Calculated properties

1. MgHfZrAg (space group P4mm, No. 99): r²SCAN E_above_hull 13 meV atom⁻¹, cohesive energy E$_{c}$ 4.26 eV per atom, electronic density of states at the Fermi level N(E$_{F}$) 0.36 per eV per atom, γ$_{bare}$ 3.40 mJ/(mol K²), mass density 7.95 g cm⁻³, spin-orbit-corrected formation energy per atom -0.105 eV per atom
2. RbH2Cl8 (space group C2/m): r2SCAN+rVV10 E_above_hull 60 meV atom⁻¹, cohesive energy E$_{c}$ 2.15 eV per atom, electronic density of states at the Fermi level N(E$_{F}$) 0.04 per eV per atom, γ$_{bare}$ 1.1 mJ/(mol K²), mass density 2.19 g cm⁻³